First-principles data

r²SCAN gives HgMoO4 (mercury molybdenum oxide) (No. 15) (+2.4% (100) biaxial strain, out-of-plane dimension fixed) a calculated band gap of 2.6 eV. HSE06 gives CsCoO2 (Cmce) a calculated band gap of 3.0 eV.